orthorhombic KCuHfSe2S in #63 (at T = 300 K) was studied in DFT-r2SCAN, where its third- to second-order force ratio F_3/F_2 in percent at classical thermal displacements equals 21, its percent of heat-carrying phonon scattering due to four-phonon processes equals 13 and its percentage contribution of tunneling to thermal conductivity equals 7.